First-principles data

Mg14AlCrO16 [#47] by r2SCAN+U => unit cell volume (32 atoms) 302.4 Å³
Mg3Pd4Ga2 [P-3m1] by r2SCAN => cell volume 138.8 Å³, number of atoms in the cell 9, volume per atom 15.42 Å³
BiPtAlSe4 [#2] by r2SCAN+rVV10 => cell volume (Z = 2) 351.1 Å³
YScInGaN4 [#10] by SevenNet-l3i5 (machine-learned potential) => volume of the unit cell (Z = 1) 99.58 Å³
Li5GaO4 [Pmmn] by r2SCAN => cell volume 190.6 Å³, number of formula units Z 2, volume per atom 9.530 Å³
Ta3NbNi2Si4 [#8] by BEEF-vdW => conventional cell volume 284.9 Å³, number of atoms in the cell 20, volume per atom 14.25 Å³
2H-WSe2 [#194] by PBE+U => cell volume (Z = 2) 146.0 Å³
In3GaAs2NSb [#8] by r2SCAN => unit cell volume (Z = 2) 398.1 Å³
Er4Pt7Al6 [#229] by PBE => volume of the unit cell 609.3 Å³, number of atoms in the cell 34
ThSnOSe2 [#129] by r2SCAN+rVV10 => volume of the conventional unit cell 223.2 Å³, number of formula units Z 2
NiCrTe4 [P2/m] by r2SCAN+rVV10 => unit cell volume (Z = 1) 147.3 Å³, volume per atom 24.55 Å³
Nb4Se [#84] by r2SCAN+rVV10 => unit cell volume 368.4 Å³, number of formula units Z 4, volume per atom 18.42 Å³